Computed values

Crystal & System & Functional & Largest screened d-shell local moment in the paramagnetic phase [μB] & Largest unscreened (instantaneous) d-shell local moment [μB] \\
\hline
stannite Cu2CoGeSe4 & on the lattice of Cu2CoSnSe4 & PBEsol+DMFT & 2.776 & 2.840 \\